We ran r2SCAN on B20 MnSi in P213 (no spin) and found that its D_calc is 6.23 g cm⁻³, its atomisation energy per atom is 4.16 eV per atom and its electronic DOS g(E_F) is 1.119 per eV per atom. When MnSi (cubic, P213) is measured, the density is 5.9 g/cm³.
We ran r²SCAN+rVV10 on RbMn2PO in I4mm and found that its D_calc is 4.17 g cm⁻³, its energy relative to competing phases is 163 meV atom⁻¹ and its atomisation energy per atom is 3.91 eV per atom.
We ran r²SCAN+D4 on mercurous tungstate in C2/c, No. 15 and found that its D_calc is 9.54 g cm⁻³ and its energy relative to competing phases is -24 meV atom⁻¹.
We ran r2SCAN on CeZr4N5 in R-3m, No. 166 and found that its D_calc is 7.51 g cm⁻³, its atomisation energy per atom is 6.98 eV per atom and its electronic DOS g(E_F) is 0.45 per eV per atom.
We ran r2SCAN on Sr2AcN2Cl in P-3m1, No. 164 and found that its D_calc is 5.74 g cm⁻³, its energy relative to competing phases is 2 meV atom⁻¹ and its atomisation energy per atom is 4.55 eV per atom.
We ran r2SCAN on Li2TiTeO6 in R3 and found that its D_calc is 4.81 g cm⁻³, its energy relative to competing phases is 8 meV atom⁻¹ and its atomisation energy per atom is 4.90 eV per atom.
We ran r²SCAN+U on K6Ni5Mn6O23 in P1, No. 1 and found that its D_calc is 3.98 g cm⁻³.
When ZrBrCl in C2/m is calculated with r²SCAN+rVV10, the D_calc is 4.75 g cm⁻³, the energy relative to competing phases is 17 meV atom⁻¹ and the atomisation energy per atom is 4.68 eV per atom.